crystal & symmetry & method & hyperbolic bandwidth [eV] & mean interband ε″ (800–2500 nm) \\
\hline
hexagonal Zr$_{6}$CoZn$_{2}$ & P-62m & DFT-r2SCAN & 0.00 & 43 \\
tetragonal SrRuZn$_{2}$Ga & P4/mmm & DFT-r2SCAN & 0.00 & 5.1 \\
tetragonal Sr$_{2}$Pt$_{4}$GaSb$_{3}$ & P-4m2 & DFT-r2SCAN & 0.00 & 26 \\
orthorhombic LaNiCuZn$_{2}$ & Imm2 & DFT-r2SCAN & 0.00 & 54 \\
Ba3Au2In7 & R-3m & DFT-r2SCAN & 0.00 & 42 \\
tetragonal MgRhIn$_{5}$ & P4/mmm & DFT-r2SCAN & 0.00 & 56 \\